crystal & symmetry & functional & result & lab value \\
\hline
L12 YPd3 & Pm-3m & r2SCAN meta-GGA & density 9.87 g/cm³; energy above competing phases -109 meV/atom; cohesive energy 4.99 eV/atom; states at Fermi level 0.31 per eV per atom & - \\
CaMgPt2As2 & P63/mmc & DFT (PBE) & density 8.56 g/cm³; energy above competing phases 65 meV/atom; cohesive energy 4.20 eV/atom; states at Fermi level 0.56 per eV per atom & - \\
zircon-type erbium vanadate & - & r2SCAN meta-GGA & density 6.04 g/cm³; energy above competing phases -160 meV/atom & - \\
BeCr$_{2}$S$_{4}$ & Pnma, no. 62 & r2SCAN meta-GGA & density 3.46 g/cm³; energy above competing phases 8 meV/atom; cohesive energy 4.32 eV/atom & - \\
MnReCl6 & C2 & r2SCAN+U & density 3.63 g/cm³; energy above competing phases -34 meV/atom & - \\
Ir2Al3Si & Cm & r2SCAN meta-GGA & density 9.23 g/cm³; cohesive energy 5.70 eV/atom; states at Fermi level 0.18 per eV per atom & - \\
CsRbPtHg & F$\bar{4}$3m, no. 216 & r2SCAN meta-GGA & density 7.22 g/cm³; cohesive energy 1.93 eV/atom & - \\
ScCrO$_{2}$(OH)$_{2}$ & Cc, no. 9 & r2SCAN meta-GGA & density 3.92 g/cm³; energy above competing phases 29 meV/atom; cohesive energy 5.29 eV/atom & - \\
CrNiP8 & P-31c & DFT (PBE) & density 4.21 g/cm³; energy above competing phases 42 meV/atom; cohesive energy 3.92 eV/atom; states at Fermi level 0.35 per eV per atom & - \\
beta-nickel monohydride & - & r2SCAN meta-GGA & density 7.96 g/cm³; energy above competing phases 5 meV/atom; cohesive energy 3.50 eV/atom; states at Fermi level 0.37 per eV per atom & - \\
LiNbMoO$_{6}$ & P$\bar{4}$, no. 81 & r2SCAN meta-GGA & density 4.78 g/cm³; energy above competing phases 5 meV/atom; cohesive energy 5.90 eV/atom & - \\
Ca$_{4}$Si$_{3}$O$_{9}$(OH)$_{2}$ & Ama2, no. 40 & r2SCAN meta-GGA & density 2.91 g/cm³; energy above competing phases 1 meV/atom; cohesive energy 5.88 eV/atom & Ca4Si3O9(OH)2 (foshagite, P-1): density = 2.74 g/cm³ (calculated from X-ray cell) \\
Sm$_{4}$N$_{2}$S$_{3}$ & C2/m, no. 12 & DFT (PBE) & density 5.82 g/cm³; energy above competing phases -33 meV/atom & - \\
MgBeSi$_{2}$N$_{4}$ & P2$_{1}$, no. 4 & r2SCAN meta-GGA & density 3.19 g/cm³; cohesive energy 5.58 eV/atom & - \\
Hg$_{2}$SO$_{4}$ (dimercury sulfate) & P2/c, no. 13 & r2SCAN+rVV10 & density 7.20 g/cm³; energy above competing phases -59 meV/atom; cohesive energy 3.36 eV/atom & - \\
BaBO$_{2}$Cl & P2$_{1}$, no. 4 & optB86b-vdW & density 3.82 g/cm³; energy above competing phases 16 meV/atom & - \\
CaFe$_{2}$Al$_{2}$ & I4/mmm, no. 139 & r2SCAN meta-GGA & density 3.74 g/cm³; cohesive energy 3.64 eV/atom; states at Fermi level 0.484 per eV per atom & - \\
CaS·2H2O & P4mm & r2SCAN+rVV10 & density 2.20 g/cm³; energy above competing phases 57 meV/atom; cohesive energy 3.91 eV/atom & - \\
PtTeCl & P2$_{1}$/c, no. 14 & r2SCAN+rVV10 & density 7.94 g/cm³; energy above competing phases 87 meV/atom; cohesive energy 3.80 eV/atom & - \\
MgAuAl & F$\bar{4}$3m, no. 216 & DFT (PBE) & density 6.77 g/cm³; energy above competing phases 75 meV/atom; cohesive energy 3.09 eV/atom; states at Fermi level 0.41 per eV per atom & - \\
BaAl(BO$_{3}$)F$_{2}$ (barium aluminum borate difluoride) & P$\bar{6}$2c, no. 190 & r2SCAN meta-GGA & density 4.47 g/cm³; energy above competing phases -22 meV/atom; cohesive energy 6.21 eV/atom & - \\
Ba$_{2}$SnNbO$_{6}$ & Fm$\bar{3}$m, no. 225 & r2SCAN meta-GGA & density 6.83 g/cm³; energy above competing phases 118 meV/atom; cohesive energy 5.81 eV/atom & - \\
Cs$_{2}$CuTaS$_{4}$ & C2, no. 5 & r2SCAN+rVV10 & density 4.42 g/cm³; energy above competing phases -18 meV/atom; cohesive energy 4.61 eV/atom & - \\
Ti$_2$KF$_6$ & P4/nmm, No. 129 & r2SCAN+U & density 3.01 g/cm³; energy above competing phases 41 meV/atom & - \\
Zn$_{2}$Ge$_{3}$P$_{4}$ & I4$_{1}$/amd, no. 141 & r2SCAN meta-GGA & density 4.30 g/cm³; cohesive energy 3.34 eV/atom; states at Fermi level 0.037 per eV per atom & - \\
NiAsP & Pmn21 & r2SCAN meta-GGA & density 6.08 g/cm³; energy above competing phases 21 meV/atom; cohesive energy 3.97 eV/atom; states at Fermi level 0.32 per eV per atom & - \\
LuOCl (lutetium oxide chloride) & P4/nmm, no. 129 & r2SCAN+D4 & density 7.87 g/cm³; energy above competing phases 60 meV/atom & - \\
Li2MgSnTe4 & I-42m & r2SCAN+rVV10 & density 4.30 g/cm³; cohesive energy 3.06 eV/atom & - \\
BeMnAl$_{2}$O$_{6}$ & P2$_{1}$, no. 4 & r2SCAN+U & density 4.19 g/cm³; energy above competing phases 2 meV/atom & - \\
Li$_{6}$BeO$_{4}$ & C2/c, no. 15 & r2SCAN meta-GGA & density 2.21 g/cm³; cohesive energy 4.36 eV/atom & - \\
GdPdPb & P$\bar{6}$2m, no. 189 & r2SCAN meta-GGA & density 11.29 g/cm³; energy above competing phases -66 meV/atom; cohesive energy 4.42 eV/atom; states at Fermi level 0.40 per eV per atom & - \\
Zr$_{2}$Fe$_{3}$Ga & P6$_{3}$/mmc, no. 194 & r2SCAN meta-GGA & density 7.65 g/cm³; energy above competing phases 17 meV/atom; cohesive energy 5.03 eV/atom; states at Fermi level 0.80 per eV per atom & - \\